Computed values

Crystal & Space group & System & Method & Remark & Energy of formation [eV] \\
\hline
COZr4 & Pnc2 & neutral vacancy on the Zr sublattice (V(Zr)) (next to 1 C and 2 O), 24-site supercell, all Δμ = 0 relative to the elemental phases & SevenNet-l3i5 (machine-learned potential) & - & 1.38 \\
Mo5NbW2 & I4/mmm & neutral vacancy on the Mo sublattice (V(Mo)) (next to 8 Mo), 32-site supercell, all Δμ = 0 relative to the elemental phases & r2SCAN+SOC & doubtful: it includes the strain energy of another functional's geometry & 3.92 \\